Calculated properties

According to r2SCAN, monoclinic Sn₂AgCuSc₂S₆ (Cm) (+1% uniaxial deformation along [100]) has a lowest optical phonon frequency at Γ (imaginary shown as negative) of 26.13 1/cm, an average high-frequency dielectric constant of 9.550 and a static refractive index n(0) averaged over directions of 3.090.
According to GFN1-xTB (tight binding), trigonal Al₃InP₃As (P3m1) has a lowest optical phonon frequency at Γ (imaginary shown as negative) of 40.82 1/cm.
According to r2SCAN, orthorhombic Pt₄CrHf (Pmmm) (remark: not the ground state; doubtful) has a lowest optical phonon frequency at Γ (imaginary shown as negative) of 48.68 1/cm.
At the r2SCAN level, rhombohedral Mg₂SeTe (R3̄m) (+1% [11̄00] uniaxial strain, lateral dimensions fixed) shows a lowest optical phonon frequency at Γ (imaginary shown as negative) of 73.18 1/cm.
According to MACE-MPA-0 (machine-learned potential), rhombohedral Hf₂AsP (R3m) has a lowest optical phonon frequency at Γ (imaginary shown as negative) of 89.13 1/cm.
According to LDA, LiAuGe2 (P-6m2) has a lowest optical phonon frequency at Γ (imaginary shown as negative) of -60.85 1/cm.
According to r2SCAN, tetragonal BiHfZn (P4/nmm) has a lowest optical phonon frequency at Γ (imaginary shown as negative) of 68.36 1/cm.
At the BEEF-vdW level, HfS (I41md) shows a lowest optical phonon frequency at Γ (imaginary shown as negative) of 120.6 1/cm.
According to r2SCAN, MgBi4O8 (P-1) (-2% biaxial strain in the (001) plane) has a lowest optical phonon frequency at Γ (imaginary shown as negative) of 41.41 1/cm.
At the PET-MAD-S 1.6 (machine-learned potential) level, orthorhombic SnAg₂SSe₂ (Cmc2₁) shows a lowest optical phonon frequency at Γ (imaginary shown as negative) of 22.07 1/cm.
According to PBEsol, monoclinic mercuric molybdate (C2/c) ((100) in-plane biaxial strain of +2.4%) has a lowest optical phonon frequency at Γ (imaginary shown as negative) of 57.68 1/cm, an average high-frequency dielectric constant of 5.283 and a static refractive index n(0) averaged over directions of 2.299.
At the r2SCAN level, orthorhombic Ga₃BP₄ (Pmm2) shows a lowest optical phonon frequency at Γ (imaginary shown as negative) of 102.2 1/cm, a directionally averaged lattice thermal conductivity κL at 300 K of 40.93 W m⁻¹ K⁻¹ and a direction-averaged lattice contribution to the thermal conductivity at 300 K with every element isotopically pure of 42.78 W m⁻¹ K⁻¹.
At the PBEsol level, hexagonal TiZrCSe (P6̄m2) shows a lowest optical phonon frequency at Γ (imaginary shown as negative) of 115.8 1/cm, a phonon-limited basal-plane resistivity at 300 K of 15.82 uOhm cm, a phonon-limited resistivity along the c axis at 300 K of 25.38 uOhm cm, an electron-phonon coupling constant λ of 0.122 and an electron mean free path at 300 K of 20.73 nm.
According to PBEsol, orthorhombic Nb₂TiSi₆ (C222) has a lowest optical phonon frequency at Γ (imaginary shown as negative) of 128.8 1/cm, an electron-phonon coupling constant λ of 0.243 and an electron mean free path at 300 K of 17.57 nm.
According to GAM, NaIrSe2 (R-3m) has a lowest optical phonon frequency at Γ (imaginary shown as negative) of 83.56 1/cm.
According to PET-MAD-S 1.6 (machine-learned potential), rhombohedral TiSrN₂ (R3̄m) has a lowest optical phonon frequency at Γ (imaginary shown as negative) of -174.7 1/cm.